Computed values

Task: estimate the r2SCAN+rVV10 result for a (100)-oriented Ca5Bi3O surface in I4/mcm (top layer Ca2Bi, then CaBiO).
Answer: workfunction 2.69 eV